First-principles data

At the rSCAN level, wurtzite indium monoantimonide shows a volume of the unit cell (4 atoms) of 141.1 Å³.

According to DFT (LDA), tungsten(IV) sulfide in P6₃/mmc has a volume of the unit cell of 102.7 Å³, a number of formula units Z of 2 and a volume per atom of 17.11 Å³.